crystal	space group	system	theory	remark	result
Tb2Ni2In	No. 65	-	DFT (r2SCAN)	-	mean atomic volume 20.3 Å³/atom
Ba2YHfO6	No. 225	-	DFT (r2SCAN)	-	logarithmic volume derivative of the magnetic moment 0.48; hydrostatic bulk modulus 129 GPa
RbK5Si6B18	No. 8	-	DFT (r2SCAN)	-	K0 99 GPa
Pm-3m NbRh3(100) on Fm-3m PbTe(110), fit 3	-	-	r2SCAN+rVV10 with HSE06 band edges	this method failed a lab check: a barrier's change between two metals on one substrate	p-type Schottky barrier 0.578 eV
Ti5Si3N(0001) slab	No. 193	-	DFT (r2SCAN)	-	work function 3.33 eV
CsSb2S4	P-1	-	r2SCAN+rVV10	-	lattice thermal conductivity along the a axis at room temperature from the Boltzmann transport equation with r2SCAN 0.76 W/(m·K); lattice thermal conductivity along the b axis at room temperature (BTE, r2SCAN) 1.38 W/(m·K); c-axis lattice thermal conductivity at room temperature from the Boltzmann transport equation with r2SCAN 0.83 W/(m·K); r2SCAN BTE mean free path Λ50 at 50% thermal conductivity accumulation at room temperature 19.4 nm; isotopically pure average lattice thermal conductivity at room temperature (r2SCAN, BTE) 0.98 W/(m·K); four-phonon (4ph) share of scattering among the phonons responsible for heat transport at room temperature from the Peierls–Boltzmann equation in r2SCAN 8.5 %
Ca3Zn4Sn2	No. 12	-	DFT (r2SCAN)	-	Re(ε) at 633 nm -5.6; imaginary part of the dielectric function at 633 nm 26
Y3Au3Sb4	No. 220	-	r2SCAN0	-	E_f -1.03 eV/atom
GaAl4Sb5	No. 44	-	r2SCAN+rVV10	-	average on-site force constant of Ga 126 N/m; average on-site force constant of Al 134 N/m; average on-site force constant of Sb 149 N/m
leiteite (zinc metaarsenite)	-	F substituting for O (FO), 4e site, x = 0.5, y = 0.24, z = 0.69, in the growth limit that most favours the defect	r2SCAN+rVV10 with HSE06 band edges	-	E_f(q = +1, EF = E_VBM) -1.29 eV; E_f(q = 0, EF = E_VBM) 1.78 eV; E_f(q = -1, EF = E_VBM) 5.25 eV
Ba2IrO4	No. 14	-	DFT (r2SCAN)	-	magnitude of the Ir spin magnetic moment with spin-orbit coupling 1.10 μB; magnitude of the O spin magnetic moment with spin-orbit coupling 0.24 μB
ZrS2 (zirconium disulfide)	No. 87	-	r2SCAN+rVV10	-	effective hole mass parallel to the ab plane 0.69 m_e; effective mass of holes in the c direction 1.1 m_e
LiAc2NpS5	No. 36	-	DFT (r2SCAN)	-	shortest Li–S bond length 2.38 angstrom; shortest Np–S bond length 2.70 angstrom; shortest Ac–S bond length 3.00 angstrom
Ca2Pd2Zn15	No. 166	-	DFT (r2SCAN)	-	distance between nearest zinc atoms 2.53 angstrom; shortest Pd–Zn bond length 2.70 angstrom; shortest Ca–Pd bond length 2.98 angstrom
Cs2CaGeBr6	No. 225	-	r2SCAN+rVV10	-	shortest Ge–Br bond length 2.76 angstrom; shortest Ca–Br bond length 2.83 angstrom; shortest Cs–Br bond length 3.96 angstrom
CaFePoO6	No. 163	-	r2SCAN+U	-	electron DOS effective mass 1.9 m_e; 300 K effective density of conduction-band states NC 6.6e+19 cm^-3; splitting between the lowest CB and the next like-spin CB 0.00 eV; separation between Ec↑ and Ec↓ 0.33 eV; effective mass of a hole (m*h) 4.1 m_e; mh* (DOS) 2.9 m_e